Computed values

formula, space group, functional, remark, ratio of bulk modulus to shear modulus, compressional wave velocity [km/s], transverse acoustic velocity [km/s], average elastic wave velocity vm [km/s], Debye temperature TD [K], κ_min [W/(m·K)]
Mg2HgZn2Se5, I-4m2, r2SCAN+rVV10, -, 2.93, 4.03, 1.95, 2.20, 223, 0.52
monoclinic YCo3O6, No. 12, r2SCAN+U, -, 1.76, 7.34, 4.17, 4.64, 625, 1.8
tetragonal La10Ga5Br4, No. 140, r2SCAN+rVV10, "metallic, and in good metals electrons carry most of the heat", 2.26, 3.46, 1.82, 2.04, 198, 0.42
NdPdSb, P63/mmc, r2SCAN, "metallic, and in good metals electrons carry most of the heat", 2.54, 4.03, 2.05, 2.30, 236, 0.54